Calculated properties

Calculations on lammerite (Cu₃As₂O₈) (P2₁/c) with r2SCAN yield an energy above hull of 16 meV/atom, a cohesive energy of 4.15 eV/atom and a density of 5.30 g/cm³. In experiments on it, the density is 5.16 g/cm³ (monoclinic).